Simulation summary

Sr$_{2}$MgP$_{2}$ (Ibam, no. 72); r2SCAN+rVV10; magnetic moment: 0.00 μB per formula unit
UBC (Cmcm, no. 63); DFT (r2SCAN); net moment per formula unit: 0.00 μB
BaMg3ZnTe5 (P213); r2SCAN+rVV10; total magnetic moment: 0.00 μB/formula unit
Cu$_{8}$Zn$_{2}$Si (C2/m, no. 12); DFT (r2SCAN); net magnetic moment: 0.00 μB per formula unit
Nb$_{2}$Os (P4$_{2}$/mnm, no. 136); DFT (r2SCAN); net moment: 0.00 μB/formula unit
MnF$_{2}$ (P4/nbm, no. 125); HSE06+SOC; total magnetic moment: 0.00 μB/formula unit
CoPdCu (Imm2); hybrid DFT (HSE06) (remark: doubtful: it relaxed to a cell whose proportions differ from the given one's by over 8%; another spin order may be lower); net magnetic moment: 2.45 μB per formula unit
Co$_{3}$Cu$_{2}$H$_{3}$ (I4/mmm, no. 139); DFT (r2SCAN); magnetic moment: 0.00 μB per formula unit
MnNiCu$_{5}$ (Cm, no. 8); DFT (r2SCAN) (remark: not the ground state); net magnetic moment: 4.22 μB per formula unit
SrMg$_{8}$Hg$_{16}$Cd$_{7}$S$_{32}$ (I$\bar{4}$2m, no. 121); HSEsol; total magnetic moment per formula unit: 0.00 μB
RbGdMnF$_{6}$ (P$\bar{3}$, no. 147); DFT-PBE; total magnetization per formula unit: 0.00 Bohr magnetons
double perovskite Ba$_{2}$MgWO$_{6}$; r2SCAN+U; total magnetic moment: 0.00 μB per formula unit
CoPtAl$_{2}$ (P4/mmm, no. 123); DFT (r2SCAN); net magnetic moment: 0.89 μB/formula unit
Cu$_{3}$InAlO$_{6}$ (R3m, no. 160); DFT-PBEsol (remark: another spin order may be lower); total spin moment per formula unit: 2.4 μB
Cu$_{2}$PtNi (P3m1, no. 156); SCAN (remark: another spin order may be lower); magnetic moment: 1.14 μB/formula unit
Ba3RhVO7 (I4mm); DFT-PBEsol; magnetic moment per formula unit: 0.26 μB
Pd$_{7}$InPo$_{2}$ (P4mm, no. 99); DFT (r2SCAN); total spin moment: 0.00 μB per formula unit
neodymium aluminum borate (R32); DFT (r2SCAN) (remark: 4f moments left out); total spin moment: 0.00 μB per formula unit
MnIn (P4/mmm, no. 123); PBEsol+SOC (remark: other calculations of this phase find no net moment); total magnetic moment per formula unit: 2.77 μB
Hg$_{3}$MoSe$_{2}$F$_{6}$ (P$\bar{1}$, no. 2); r2SCAN+U; total magnetic moment per formula unit: 2.00 μB
SC16 CuCl; r2SCAN+rVV10; total spin moment: 0.00 μB per formula unit
NaOsAlH$_{6}$ (P312, no. 149); r2SCAN+rVV10; net moment per formula unit: 0.00 μB
Y$_{6}$C$_{2}$O$_{2}$N (P$\bar{3}$m1, no. 164); DFT (r2SCAN); magnetic moment: 0.38 μB/formula unit
FeCo$_{4}$Sb$_{4}$ (I4/m, no. 87); DFT-PBEsol (remark: another spin order may be lower); magnetic moment per formula unit: 3.34 μB